## Pb3ZrTi2O9 (Cm), Al on Zr's site
r2SCAN with HSE06 band edges results
remark: further charges may be stable
number of unpaired electrons per defect of charge +1: 0.00
number of unpaired electrons per defect of charge 0: 1
number of unpaired electrons per defect of charge -1: 0.00

## monoclinic Lu1 S2 (#12)
HSE06 hybrid DFT results
computed band gap: 2.9 eV

## triclinic H1 K1 S4 (#2)
r2SCAN+rVV10 results
EFG Vzz (K): -1.07 ×10²¹ V/m²
η of the EFG at K: 0.42
absolute value of the nuclear quadrupole coupling constant of potassium: 1.56 MHz
highest ν_NQR(K): 0.800 MHz
EFG Vzz (H): 1.60 ×10²¹ V/m²
η of the EFG at H: 0.24

## tetragonal Cr1 Fe1 Pd6 (#123)
DFT (PBEsol) results
volume: 14 Å3/atom

## monoclinic C₁₀H₈N₆O₄Tl₂ (#14)
r2SCAN+rVV10 results
elastic constant C11: 23.6 GPa
elastic constant C12: 22.5 GPa
elastic constant C13: 23.3 GPa
elastic constant C22: 40.6 GPa
elastic constant C23: 20.5 GPa
elastic constant C33: 35.3 GPa

## tetragonal CeC₂ (#139)
rev-vdW-DF2 results
heat of formation: -0.2 eV/atom
experimental value: formation enthalpy -97.1 kJ/mol (tetragonal, 298 K)

## C3H6F3O3SSe2 (P-1)
r2SCAN+rVV10 results
average electron effective mass: 0.91 m₀

## tetragonal As2 La1 Rh1 Ru1 (#119)
r2SCAN meta-GGA results
plasma frequency ωp: 3.63 eV
root mean square (RMS) electron velocity on the Fermi surface: 4.76 ×10⁵ m/s
λ × ρ0: 19.5 ×10⁻¹⁶ Ω m²
lowest Drude plasma frequency: 3.50 eV
largest intraband plasma frequency: 3.89 eV
best-axis ρλ: 16.1 ×10⁻¹⁶ Ω m²